DFT results

HISS gives Ba₃NAs (P6₃/mmc) a unit cell volume (10 atoms) of 303.5 Å³.